Simulation summary

Ba₃Zn [Pnma, no. 62]; r2SCAN meta-GGA; bulk resistivity times mean free path along the axis where the product is largest 64.6 ×10⁻¹⁶ Ω m²; spin polarization of the current 20 %
Y₂CuZnAs₂O₂ [P4̄m2, no. 115]; r2SCAN meta-GGA; modulus of rigidity 40.9 GPa; E 106 GPa; Poisson's ratio σ 0.29; theoretical density 6.03 g/cm³; modulus of hydrostatic compression 83.3 GPa; universal anisotropy index (5G_V/GR + KV/KR − 6) 0.45
Mn₂TiS₄ [C2/m, no. 12]; r2SCAN meta-GGA; stiffness coefficient c46 -4.9 GPa
Li₂PbTeO₆ [Pnn2, no. 34]; r2SCAN meta-GGA; energy above the convex hull 0.0 meV atom⁻¹; atomisation energy per atom 4.00 eV atom⁻¹; theoretical density 6.39 g/cm³; formation energy with SOC -1.437 eV atom⁻¹
SnPt4Se10 [P-3m1], S substituting for Se (site 5 of 5), 2.5% S; r²SCAN+D3(BJ); unit cell dimension a 3.741 angstrom; c 27.22 angstrom; average of the 3 shortest interatomic distances from the doping site 2.423 angstrom; change in average atomic volume -0.123 %
Fe₅Pt₆Ge [Immm, no. 71]; r2SCAN meta-GGA; modulus of rigidity 80.7 GPa; E 215 GPa; Poisson's ratio σ 0.33; theoretical density 15 g/cm³; modulus of hydrostatic compression 211 GPa; universal anisotropy index (5G_V/GR + KV/KR − 6) 0.65
K₃Sc₃SnS₈ [R3̄m, no. 166]; r2SCAN meta-GGA; ab-plane hole mass 0.61 m₀; mh* along c 8.3 m₀
Ba₈RhAg₂Au [P2/m, no. 10]; r2SCAN meta-GGA; per-atom electron population of the occupied Au(5d) states 9.8; EF-referenced center of mass of the occupied Au 5d partial DOS -4.90 eV
SnVO(PO4) [P-1]; r²SCAN+U; rms displacement of P along the a axis at 298 K 0.071 angstrom; rms displacement of P along the b axis at 298 K 0.067 angstrom; u_rms,∥c(P, 298 K) 0.066 angstrom; rms displacement of O along the a axis at 298 K 0.092 angstrom; rms displacement of O along the b axis at 298 K 0.092 angstrom; u_rms,∥c(O, 298 K) 0.089 angstrom
KNa₂Au₃P₂ [R3̄m, no. 166]; DFT (PBEsol); bulk elastic modulus 36 GPa
CoS₂ (cobalt disulfide) [Pa3̄, no. 205]; rev-vdW-DF2; unit cell dimension a 5.480 angstrom [expt.: a = 5.535 Å]
MgTl₂Se₄ [P4̄2m, no. 111]; r2SCAN meta-GGA; E_form -0.58 eV atom⁻¹